Calculated properties

OFR2 predicts that La₄PdPtSi₆ (lanthanum palladium platinum silicide) [C2] has a unit-cell volume of 513.2 Å³ and a number of formula units Z of 2.
MS-PBEl predicts that AgCd₂GaS₄ (silver cadmium gallium sulfide) [Pm] has a unit-cell volume of 194.5 Å³ and a number of atoms in the cell of 8.
r2SCAN meta-GGA gives K3Au2Br [P4/mmm] a unit-cell volume (Z = 1) of 185.2 Å³ and a volume per atom of 30.86 Å³.
r2SCAN+rVV10 gives GaC₃NH₁₂ [R3m] a unit-cell volume (hexagonal axes) of 466.7 Å³ and a number of atoms in the cell of 51.
r2SCAN meta-GGA predicts that Mg6HgO7 [Immm] has a unit-cell volume (28 atoms) of 283.9 Å³ and a volume per atom of 10.14 Å³.
DFT-LDA gives LuBiTi₂O₆ (lutetium bismuth titanium oxide) [P4/mmm] a unit-cell volume of 114.0 Å³, a number of formula units Z of 1 and a volume per atom of 11.40 Å³.
r2SCAN meta-GGA predicts that MnSnSb (manganese tin antimonide) [Fddd] has a unit-cell volume of 1025 Å³ and a number of formula units Z of 16.
HSEsol predicts that delafossite copper scandium oxide [R3̄m] has a unit-cell volume (hexagonal axes) of 149.4 Å³ and a number of atoms in the cell of 12.